Computed values

| Formula | measured | Method | Remark | Result |
|---|---|---|---|---|
| Si(111)/Gd5Si3 interface, with B segregation | - | r2SCAN with HSE06 band edges | this method failed its lab check; 4f levels left out | electron injection barrier 0.24 eV; hole injection barrier 0.88 eV |
| Ge(111)/ScGe interface | - | r2SCAN with HSE06 band edges | - | electron injection barrier 0.543 eV; hole injection barrier 0.110 eV |
| hexagonal LaZn5(10-10) contact to rhombohedral NaErS2(10-14) | - | r2SCAN+rVV10 with HSE06 band edges | this method failed a lab check: a barrier's change between two metals on one substrate; 4f levels left out | electron injection barrier 0.670 eV; hole injection barrier 2.47 eV |
| α-Al(111) contact to rhombohedral ZnSnF6(01-12) | - | r2SCAN+rVV10 with HSE06 band edges | this method failed a lab check: a barrier's change between two metals on one substrate | electron injection barrier 0.11 eV; hole injection barrier 6.21 eV |
| VTe2–MoSSe monolayer (Se side down) interface | - | r2SCAN+rVV10 with HSE06 band edges | this method failed a lab check: a barrier's change between two contacts, against spectra | electron injection barrier 1.196 eV; hole injection barrier 0.751 eV |
| Mo(110) on La2SiO5(100) (X1 oxyorthosilicate structure) | - | r2SCAN+rVV10 with HSE06 band edges | - | electron injection barrier 2.19 eV |
| Au(111) in contact with KTaO3(110) | - | r2SCAN+rVV10 with HSE06 band edges | - | electron injection barrier 0.197 eV |
| Ni(111) on TiO2(001) (anatase structure) | Ni on TiO2 (rutile): Schottky barrier for electrons = 1.1 eV (film, 298 K, effective barrier, thermally grown oxide on Ti, current-voltage) | r2SCAN+rVV10 with HSE06 band edges | - | electron injection barrier 0.43 eV |
| BAs(001)/MoNi4 interface | - | r2SCAN with HSE06 band edges | this method failed its lab check | electron injection barrier 1.33 eV; hole injection barrier 0.43 eV |
| AuCu3-type TmIn3(110) contact to perovskite YScO3(100) | - | r2SCAN+rVV10 with HSE06 band edges | this method failed a lab check: a barrier's change between two metals on one substrate; 4f levels left out | electron injection barrier 1.77 eV; hole injection barrier 4.53 eV |
| tetragonal MoSi2(001) contact to sulvanite-type Cu3VSe4(100) | - | r2SCAN+rVV10 with HSE06 band edges | this method failed a lab check: a barrier's change between two metals on one substrate | electron injection barrier 0.640 eV; hole injection barrier 1.06 eV |
| Fd-3m LaNi2(111) on P63/mmc MoSe2(0001) | - | r2SCAN+rVV10 with HSE06 band edges | this method failed a lab check: a barrier's change between two metals on one substrate | electron injection barrier 0.54 eV; hole injection barrier 0.86 eV |
| P6/mmm YGa2(11-20) on P-1 Fe3Al2Si3(001) | - | r2SCAN+rVV10 with HSE06 band edges | this method failed a lab check: a barrier's change between two metals on one substrate | electron injection barrier 0.83 eV; hole injection barrier 0.17 eV |
| GaN(10-10)/ZrCr2 interface | - | r2SCAN with HSE06 band edges | this method failed its lab check | electron injection barrier 0.79 eV; hole injection barrier 2.36 eV |
| amorphous Sc0.6Ti0.4O1.7 on Ge | - | r2SCAN with hybrid band edges | a learned potential made the glass; this method failed its lab check | conduction band offset Ec(Sc0.6Ti0.4O1.7) − Ec(Ge) 1.758 eV; valence band offset Ev(Ge) − Ev(Sc0.6Ti0.4O1.7) 2.856 eV |
| P-6m2 MoP(10-10) on P42/mnm FeF2(001) | - | r2SCAN+rVV10 with HSE06 band edges | this method failed a lab check: a barrier's change between two metals on one substrate | electron injection barrier 2.12 eV; hole injection barrier 1.59 eV |